DFT results

Ag2GeHgO4 (Fmm2, No. 42) by r²SCAN → energy above hull 72 meV/atom, cohesive energy 3.46 eV/atom, states at Fermi level 0.04 per eV per atom, unenhanced Sommerfeld coefficient 0.64 mJ/(mol K²), density 7.55 g/cm³, formation energy with spin-orbit coupling -0.776 eV/atom
AuCdSr (Pnma, No. 62) by r²SCAN → energy above hull 0.0 meV/atom, cohesive energy 2.75 eV/atom, states at Fermi level 0.51 per eV per atom, unenhanced Sommerfeld coefficient 3.57 mJ/(mol K²), density 8.43 g/cm³, formation energy with spin-orbit coupling -0.656 eV/atom
In2Pt2Sr3 (Pbcm, No. 57) by r²SCAN → energy above hull 4 meV/atom, cohesive energy 3.89 eV/atom, states at Fermi level 0.40 per eV per atom, unenhanced Sommerfeld coefficient 6.58 mJ/(mol K²), density 7.52 g/cm³, formation energy with spin-orbit coupling -0.792 eV/atom
Sr3Cu2Si2 (C2/m) by r²SCAN → energy above hull 105 meV/atom, cohesive energy 3.50 eV/atom, states at Fermi level 0.54 per eV per atom, unenhanced Sommerfeld coefficient 8.82 mJ/(mol K²), density 4.12 g/cm³
Au3Mg2Sn (P4/mmm, No. 123) by r²SCAN → energy above hull 81 meV/atom, cohesive energy 3.22 eV/atom, states at Fermi level 0.24 per eV per atom, unenhanced Sommerfeld coefficient 3.36 mJ/(mol K²), density 11.14 g/cm³, formation energy with spin-orbit coupling -0.397 eV/atom
Ag3Au4Sn (I4/mmm, No. 139) by r²SCAN → energy above hull 48 meV/atom, cohesive energy 3.24 eV/atom, states at Fermi level 0.25 per eV per atom, unenhanced Sommerfeld coefficient 4.72 mJ/(mol K²), density 14.08 g/cm³, formation energy with spin-orbit coupling -0.036 eV/atom
Al2PdRh2ZnZr3 (Amm2, No. 38) by r²SCAN → energy above hull 1 meV/atom, cohesive energy 5.35 eV/atom, states at Fermi level 0.51 per eV per atom, unenhanced Sommerfeld coefficient 10.71 mJ/(mol K²), density 7.59 g/cm³
Ca3Ge4Zn4 (Immm, No. 71) by r²SCAN → energy above hull 21 meV/atom, cohesive energy 3.01 eV/atom, states at Fermi level 0.15 per eV per atom, unenhanced Sommerfeld coefficient 4.0 mJ/(mol K²), density 5.21 g/cm³
Ba9Mg4N (I4/m, No. 87) by r²SCAN → energy above hull 50 meV/atom, cohesive energy 2.28 eV/atom, states at Fermi level 0.76 per eV per atom, unenhanced Sommerfeld coefficient 25.2 mJ/(mol K²), density 3.51 g/cm³
Ag4Ca3Sn4 (Immm, No. 71) by r²SCAN → energy above hull 37 meV/atom, cohesive energy 3.22 eV/atom, states at Fermi level 0.25 per eV per atom, unenhanced Sommerfeld coefficient 6.5 mJ/(mol K²), density 6.41 g/cm³, formation energy with spin-orbit coupling -0.427 eV/atom
Te2Y3 (R-3m, No. 166) by r2SCAN+rVV10 → energy above hull 74 meV/atom, cohesive energy 4.81 eV/atom, states at Fermi level 0.58 per eV per atom, unenhanced Sommerfeld coefficient 6.80 mJ/(mol K²), density 5.64 g/cm³, formation energy with spin-orbit coupling -1.200 eV/atom
AuNiV6 (Pm-3, No. 200) by r²SCAN → energy above hull 32 meV/atom, cohesive energy 4.63 eV/atom, states at Fermi level 0.98 per eV per atom, unenhanced Sommerfeld coefficient 18.56 mJ/(mol K²), density 8.60 g/cm³, formation energy with spin-orbit coupling -0.134 eV/atom